(112̄0)-oriented CsRbLa₂O₄ surface (P6̄m2, no. 187), t_film = 7.4 Å
functional: GGA-PBEsol
surface ionization energy: 2.76 eV

KTl2LaS3 (P21/m), (001) surface
functional: r2SCAN+rVV10
surface ionization energy: 4.98 eV

Li2UN2 (P-3m1), (11-20) surface, 3.4 Å film
functional: HSE06
surface ionization energy: 2.42 eV

(011̄2)-oriented MgSe surface (R3m, no. 160), top layer a half-occupied layer of Mg, then Se and Se, from the bulk band edges
functional: r2SCAN+rVV10
surface ionization energy: 6.69 eV

TiSi2O6 (C2/c), (100) surface, ending in O over Ti, from the bulk band edges
functional: r²SCAN
surface ionization energy: 8.39 eV

Ba3Sc2O5S (P4/mmm), (001) surface, ending in half a plane of S over Ba, from the bulk band edges
functional: HSE06
surface ionization energy: 5.50 eV

(101)-oriented Si₂BP surface (I4̄2d, no. 122), top layer a half-occupied layer of Si, then P, from the bulk band edges
functional: HSE06
surface ionization energy: 5.39 eV

(100)-oriented DyMoO₄Cl surface (C2/m, no. 12), top layer O, then Cl and Mo, from the bulk band edges
functional: r²SCAN
remark: 4f levels left out
surface ionization energy: 9.08 eV

(101)-oriented Ba₂TmCu₃O₆ surface (P4/mmm, no. 123), top layer CuO, then Ba, from the bulk band edges
functional: r²SCAN
remark: 4f levels left out
surface ionization energy: 3.70 eV

(210)-oriented Sr₆ZrO₈ surface (Fm3̄m, no. 225), top layer O, then Sr₄O₂, from the bulk band edges
functional: r²SCAN
surface ionization energy: 4.18 eV

(010)-oriented perovskite NdTiO₃ surface, top layer a half-occupied layer of NdO, then O, from the bulk band edges
functional: r2SCAN+U
remark: 4f levels left out
surface ionization energy: 2.29 eV

(100)-oriented Sn₃O₄ surface (P2₁/c, no. 14), top layer Sn, then O, O, Sn and O, from the bulk band edges
functional: HSE06
surface ionization energy: 5.45 eV

Dy₂O₂(SO₄) (C2/c, no. 15), (201̄) slab, top layer 2 O, then O, from the bulk band edges
functional: r²SCAN
remark: 4f levels left out
surface ionization energy: 7.09 eV

(010)-oriented Hf₂N₂O surface (P2₁/m, no. 11), t_film = 5.1 Å
functional: BEEF-vdW
surface ionization energy: 4.23 eV

(001)-oriented Ba₃GeO surface (I4/mcm, no. 140), top layer a half-occupied layer of Ba₂O, then BaGe, from the bulk band edges
functional: HSE06
surface ionization energy: 2.01 eV

(102)-oriented LaZn₂PN₄ surface (I4̄2m, no. 121)
functional: r²SCAN
surface ionization energy: 4.22 eV

(001)-oriented SrAgTaS₄ surface (P2₁/m, no. 11), t_film = 7.7 Å
functional: rev-vdW-DF2
surface ionization energy: 5.75 eV

(010)-oriented monoclinic CoV₂O₆ surface, top layer a half-occupied layer of CoV₂O₆, then CoV₂O₆, from the bulk band edges
functional: HSE06
surface ionization energy: 7.99 eV

(010)-oriented Ta₂Pt₃S₈ surface (Pbam, no. 55), top layer S, then Pt and S, from the bulk band edges
functional: HSE06
surface ionization energy: 6.10 eV

(111)-oriented Mg₂C surface (Fm3̄m, no. 225), t_film = 9.4 Å
functional: HSE06
surface ionization energy: 3.23 eV

SbSeCl (C2/m), sheet, 4 layers
functional: rVV10
surface ionization energy: 6.02 eV

Cd2SnSiAs4 (I-4), (101) surface, ending in As over Cd, from the bulk band edges
functional: HSE06
surface ionization energy: 5.17 eV

(100)-oriented SrCaTi₂O₆ surface (Pmc2₁, no. 26), top layer CaO, then O, from the bulk band edges
functional: HSE06
surface ionization energy: 5.13 eV

(011)-oriented BaIn₂Se₄ surface (Fddd, no. 70), top layer Se, then 3 Se, from the bulk band edges
functional: HSE06
surface ionization energy: 6.41 eV